Computed values

formula	space group	functional	states at the Fermi level [per eV per atom]
YbFeB4	Pbam	r²SCAN	0.33
Sr2Pd2Sn	Fdd2	r²SCAN	0.090
Ca2IrCdN	P4/mmm	r²SCAN	0.25
Ni3Ti(PO4)4	Pm	r²SCAN+U	0.086
Ti4C3N	Pm-3m	r²SCAN	0.21
Sc8IrCu2	C2/m	r²SCAN	0.41
FePS	Pmn21	r²SCAN	0.15
Ir2AuGa2	P4/mbm	r²SCAN	0.41
Zr6Co2Ga	Immm	r²SCAN	0.80
La3AuN	P4/mbm	r²SCAN+rVV10	0.72
Y3HfRh4	P4/mmm	r²SCAN	0.51
La6Co2Ga	Immm	r²SCAN	0.91
Ti2PdPtZn4	P-4m2	r²SCAN	0.44
MgNi2O4	Pmmn	r²SCAN+U	0.030
C14 LuMg2	-	r²SCAN	0.76
Ba2ZnGa3Sn4	P-4m2	r²SCAN	0.23
CaMgAu	P-62m	r²SCAN	0.51
ZrTi2Ni4As4	Pm	r²SCAN	0.20
La3FeAl3Si2	P-62m	r²SCAN	0.32
Nb2NiSe4S2	C2/m	r²SCAN+rVV10	0.19
ScB12C2	Imma	r²SCAN	0.066
ZrFe3Zn9	C2/m	r²SCAN	0.39
TiTa2Sn	Cmcm	r²SCAN	0.92
Y4NiAu3	Pmm2	r²SCAN	0.63
PtGa2Al8	C2/m	r²SCAN	0.28
HfZrInC	R3m	r²SCAN	0.23
Nb2GaAl	P21/m	r²SCAN	0.25
YMg2Rh2	P4/mbm	r²SCAN	0.30
Sr2PdSn2	C2/m	r²SCAN	0.48
Fe12GaSi3	R-3m	r²SCAN	0.71
LiAg2Ge	Fm-3m	r²SCAN	0.24
Ca2FeRuB2	P-4m2	r²SCAN+rVV10	0.33